Simulation summary

* orthorhombic CmVS$_3$ (Pnma): HSE06 calculated smallest valence-to-conduction band separation at the same k-point 0.86 eV, calculated band gap including spin-orbit coupling 0.84 eV
* monoclinic Na$_3$Mn$_4$Te$_6$ (C2/m): r2SCAN+rVV10 electronic density of states at the Fermi level N(E$_F$) 0.28 per eV per atom
* cubic CdSe(110)/InAs(110) interface: r2SCAN+rVV10 (remark: this method missed its lab check) CBM of the film relative to the substrate 0.19 eV
* tetragonal MgPt$_6$Al (P4/mmm): r2SCAN size of the Al NMR quadrupolar coupling C$_Q$ 0.778 MHz, highest pure quadrupole resonance frequency of aluminum 0.234 MHz
* orthorhombic Ir$_4$AgCu (Amm2), -2.4% uniaxial strain parallel to [010]: HISS+SOC density of states within about 0.2 eV of the Fermi energy 0.533 states/eV per atom
* orthorhombic Cs$_4$MgZn$_5$Te$_8$ (I222): Meep, on r2SCAN with the gap of HSE06 (remark: a lower bound) 248 nm extinction ratio as a wire-grid polarizer 66.1 dB
* monoclinic C$_7$H$_6$ClN$_5$Zn (P2$_1$/c): HSE06 calculated smallest valence-to-conduction band separation at the same k-point 5.25 eV, calculated band gap including spin-orbit coupling 5.20 eV
* orthorhombic Ag$_2$GeS$_3$ (Imm2): r2SCAN (remark: may be too low, without LO-TO splitting) highest phonon frequency ω$_{max}$ 441 cm^-1
* tetragonal Ba$_2$HoO$_3$Cl (P4/nmm): r2SCAN (remark: 4f levels left out) energy above the convex hull 0.0 meV/atom, calculated density 6.11 g/cm³
* triclinic KEu(SO$_4$)F (P-1): r2SCAN magnetic moment 0.88 Bohr magnetons per atom
* tetragonal La$_2$IrIn$_8$ (P4/mmm): r2SCAN+rVV10 density of states within about 0.4 eV of the Fermi energy 0.380 states/eV per atom
* Ti-Nb-Bi-O glass (cation ratio Ti:Nb:Bi = 74:20:6): r2SCAN+rVV10 (remark: a learned potential made the glass; this method failed its lab check; its conductivities tend to be low) κ$_{AF}$(100 K) 0.458 W/(m·K), κ$_{AF}$(150 K) 0.674 W/(m·K), κ$_{AF}$(200 K) 0.831 W/(m·K), κ$_{AF}$(250 K) 0.945 W/(m·K), κ$_{AF}$(400 K) 1.13 W/(m·K), κ$_{AF}$(500 K) 1.19 W/(m·K)
* monoclinic SrBrCl (P2$_1$/m): r2SCAN+rVV10 size of the Br NMR quadrupolar coupling C$_Q$ 13.9 MHz, highest pure quadrupole resonance frequency of bromine 7.05 MHz, EFG tensor eigenvalue V$_{zz}$ for Cl -1.64 ×10²¹ V/m², η of the EFG at Cl 0.38, size of the Cl NMR quadrupolar coupling C$_Q$ 3.25 MHz, highest pure quadrupole resonance frequency of chlorine 1.66 MHz
* Y/Ti/La-doped SiO$_2$ glass (13 cation % Y, 6 cation % Ti and 5 cation % La): a learned potential mass density (ρ) 2.768 g/cm³, atomic density 66.191 atoms/nm³, coordination number averaged over all cations 4.429
* monoclinic SrCuInTe$_3$ (P2$_1$/m): r2SCAN+rVV10 shifted to the HSE06 gap calculated energy difference ΔE (absorption onset minus band gap) 0.03 eV, optical absorption edge at 10 μm⁻¹ (direct transitions only) 2.01 eV, direct optical absorption coefficient α at λ = 589 nm 15 per μm, η$_{max}$ of an ideal 0.5 μm thick solar cell (direct transitions only) 19.8 %
* orthorhombic SrPtP (Pmc2$_1$): r2SCAN E$_{form}$ -1.24 eV per atom
* monoclinic Ag$_2$PbSnF$_8$ (P2/m): HSE06 calculated smallest valence-to-conduction band separation at the same k-point 3.85 eV, calculated band gap including spin-orbit coupling 3.59 eV, calculated smallest same-k valence-to-conduction gap with SOC 3.74 eV
* tetragonal CeGdO$_2$Br$_2$ (P4mm): r2SCAN+rVV10 magnetic moment 1.00 Bohr magnetons per atom
* orthorhombic Ti$_5$Co (Cmcm): r2SCAN position of the reflectivity dip 550 nm, reflectivity at the dip 53 %
* rhombohedral CdGa$_4$As$_4$S (R3m), T/K = 300: r2SCAN intragranular κ$_{lat}$ along the a axis (grain size 100 nm) 9.9 W/(m·K), grain-interior phonon thermal conductivity parallel to b at 100 nm grain size 9.9 W/(m·K), single-grain lattice thermal conductivity κ$_l$ (c axis, 100 nm grain) 2.9 W/(m·K)
* litharge (PbO), N$_{O}$ defect: HSE06 (remark: further charges may be stable) zero-phonon transition energy for electron capture by the q = 0 defect 1.37 eV, d$_{FC}$ (electron capture, initial charge state 0) 0.36 eV, ⟨ħω⟩ (e⁻ capture, initial q = 0) 37 meV, S (Huang–Rhys, lower bound) for e⁻ capture at q = 0 9.6, classical electron capture barrier ΔE$_b$ (initial charge 0) 0.72 eV, emission maximum assuming radiative electron capture by a center of charge 0 1.01 eV
* tetragonal Ca$_2$MnPt$_4$Ge$_3$ (P-4m2): r2SCAN size of the Mn NMR quadrupolar coupling C$_Q$ 12.1 MHz, highest pure quadrupole resonance frequency of manganese 3.64 MHz
* tetragonal Ba$_2$Pd$_3$CuGa$_4$ (P-4m2): r2SCAN electronic density of states at the Fermi level N(E$_F$) 0.50 per eV per atom
* cubic TaCu$_{63}$ (Fm-3m): r2SCAN E$_{form}$ 0.02 eV per atom
* rhombohedral Zr$_2$GaC (11-20) surface (R3m), thickness t = 8.2 Å: r2SCAN+SOC density of states within about 0.2 eV of the Fermi energy 0.571 states/eV per atom
* Sr3PuN4 (strontium plutonium nitride) (Fmm2, #42): HSE06 calculated energy band gap 1.19 eV
* hexagonal Ti$_4$C$_3$S (P6$_3$/mmc): r2SCAN interband ε$_2$ at 0.5 eV 69, interband ε$_2$ at 0.75 eV 44, interband ε$_2$ at 1 eV 38, interband ε$_2$ at 1.25 eV 29, interband ε$_2$ at 1.5 eV 24, interband ε$_2$ at 2 eV 14
* tetragonal InGa$_8$ (I4/mmm): r2SCAN ρλ product along the least favorable axis 7.47 ×10⁻¹⁶ Ω m²
* Tl2AgU2Te6 (C2/m): r2SCAN+rVV10 atomic volume 35.5 Å3/atom
* rutile TiO$_2$ (P4$_2$/mnm), Ga$_{Ti}$-Ga$_{Ti}$ associate: HSE06 (remark: sensitive to the host's soft mode; Ga_Ti–Ga_Ti can rearrange into a lower defect) metastable acceptor ionization energy (-/0) 0.46 eV, metastable (-/0) thermodynamic transition level below the conduction band edge 2.93 eV, metastable (2-/-) thermodynamic transition level above the valence band edge 0.28 eV, metastable (2-/-) thermodynamic transition level below the conduction band edge 3.10 eV
* tetragonal GePdNi$_2$Si$_2$ (P4mm): rMS-RPBEl E$_{form}$ -0.30 eV per atom
* tetragonal SrCu$_2$O$_2$ (100) surface (I4$_1$/amd), terminated by a half layer of Cu over SrCuO$_2$: r2SCAN outward relaxation of surface Cu atoms relative to the slab center -0.80 Å